Computed values

Q: What does r2SCAN+rVV10 give for Na3BP2 (P21/c)?
A: The dn_avg/dP is 17.74 10⁻³ per GPa, the maximum stress-optic constant C is 87.68 per TPa, the maximum acousto-optic figure of merit M_2 for longitudinal waves is 27.19 10⁻¹⁵ s³/kg and the max. Brillouin FOM (n⁷p²/ρv) is 1362 10⁻⁹ m² s/kg.

Q: What does r2SCAN give for potassium indium selenide (KInSe2) (R-3m, No. 166)?
A: The dn_avg/dP is -1.61 10⁻³ per GPa, the maximum stress-optic constant C is 10.7 per TPa and the maximum acousto-optic figure of merit M_2 for longitudinal waves is 4.40 10⁻¹⁵ s³/kg.

Task: estimate the r2SCAN+rVV10 result for Rb2SiH6 (Fm-3m, No. 225).
Answer: dn_avg/dP 21.55 10⁻³ per GPa, maximum stress-optic constant C 7.32 per TPa, maximum acousto-optic figure of merit M_2 for longitudinal waves 8.10 10⁻¹⁵ s³/kg and max. Brillouin FOM (n⁷p²/ρv) 176.1 10⁻⁹ m² s/kg

Q: What does r2SCAN+rVV10 give for TlLuSe2 (R-3m)?
A: The dn_avg/dP is 25.17 10⁻³ per GPa, the maximum stress-optic constant C is 34.9 per TPa and the maximum acousto-optic figure of merit M_2 for longitudinal waves is 61.97 10⁻¹⁵ s³/kg.

Q: What does r2SCAN+rVV10 give for VO5P (P4/n, No. 85)?
A: The dn_avg/dP is 21.63 10⁻³ per GPa, the maximum stress-optic constant C is 6.63 per TPa, the maximum acousto-optic figure of merit M_2 for longitudinal waves is 40.5 10⁻¹⁵ s³/kg and the max. Brillouin FOM (n⁷p²/ρv) is 792 10⁻⁹ m² s/kg.

Task: estimate the r2SCAN+rVV10 result for ZrO2 (P42/nmc).
Answer: dn_avg/dP 1.19 10⁻³ per GPa, maximum stress-optic constant C 4.9 per TPa, maximum acousto-optic figure of merit M_2 for longitudinal waves 1.40 10⁻¹⁵ s³/kg and max. Brillouin FOM (n⁷p²/ρv) 111.5 10⁻⁹ m² s/kg

Task: estimate the r2SCAN+rVV10 result for Ba2NH (R-3m, No. 166).
Answer: dn_avg/dP 30.47 10⁻³ per GPa, maximum stress-optic constant C 69.08 per TPa, maximum acousto-optic figure of merit M_2 for longitudinal waves 72.12 10⁻¹⁵ s³/kg and max. Brillouin FOM (n⁷p²/ρv) 3686 10⁻⁹ m² s/kg

Task: estimate the r2SCAN result for barium lead titanium oxide (Ba2PbTiO6) (Fm-3m, No. 225).
Answer: dn_avg/dP -6.63 10⁻³ per GPa, maximum stress-optic constant C 4.71 per TPa, maximum acousto-optic figure of merit M_2 for longitudinal waves 5.66 10⁻¹⁵ s³/kg and max. Brillouin FOM (n⁷p²/ρv) 246.7 10⁻⁹ m² s/kg

Task: estimate the r2SCAN+rVV10 result for BaHI (P4/nmm, No. 129).
Answer: dn_avg/dP 25.43 10⁻³ per GPa, maximum stress-optic constant C 9.66 per TPa, maximum acousto-optic figure of merit M_2 for longitudinal waves 34.14 10⁻¹⁵ s³/kg and max. Brillouin FOM (n⁷p²/ρv) 340 10⁻⁹ m² s/kg

Task: estimate the r2SCAN+rVV10 result for CsH2PO4 (Fdd2, No. 43).
Answer: dn_avg/dP 15.27 10⁻³ per GPa, maximum acousto-optic figure of merit M_2 for longitudinal waves 12.01 10⁻¹⁵ s³/kg and max. Brillouin FOM (n⁷p²/ρv) 194.1 10⁻⁹ m² s/kg

Task: estimate the r2SCAN+rVV10 result for orthorhombic PbF2.
Answer: dn_avg/dP 10.77 10⁻³ per GPa, maximum stress-optic constant C 5.93 per TPa, maximum acousto-optic figure of merit M_2 for longitudinal waves 10.7 10⁻¹⁵ s³/kg and max. Brillouin FOM (n⁷p²/ρv) 159.1 10⁻⁹ m² s/kg

Q: What does r2SCAN give for thallium scandium chloride (Tl3ScCl6) (P21/c, No. 14)?
A: The dn_avg/dP is 55.73 10⁻³ per GPa, the maximum stress-optic constant C is 38.04 per TPa, the maximum acousto-optic figure of merit M_2 for longitudinal waves is 124.53 10⁻¹⁵ s³/kg and the max. Brillouin FOM (n⁷p²/ρv) is 924.8 10⁻⁹ m² s/kg.